Simulation summary

[HSE06] trigonal SrCrTeO₆ [P-31c]: ion-clamped dielectric constant = 3.74, optical refractive index = 1.93, optical anisotropy Δn = 0.310, sub-bandgap reflectance = 0.101, electronic dipole polarizability = 14.0 Å³ per formula unit
[r2SCAN and r2SCAN+rVV10] monoclinic Sn₂P₂Se₆ [P2₁/c]: ion-clamped dielectric constant = 9.98, ionic permittivity = 31.3, optical refractive index = 3.16, optical anisotropy Δn = 0.181, sub-bandgap reflectance = 0.269, electronic dipole polarizability = 46.2 Å³ per formula unit
[HSE06] Sr2SnIrO6 [P21/c]: ion-clamped dielectric constant = 5.06, optical refractive index = 2.25, optical anisotropy Δn = 0.066, sub-bandgap reflectance = 0.148, electronic dipole polarizability = 17.6 Å³ per formula unit
[PBEsol+U] double perovskite Ca₃OsO₆: ion-clamped dielectric constant = 12.3, ionic permittivity = 13.6, optical refractive index = 3.51, optical anisotropy Δn = 1.588, sub-bandgap reflectance = 0.309, electronic dipole polarizability = 23.7 Å³ per formula unit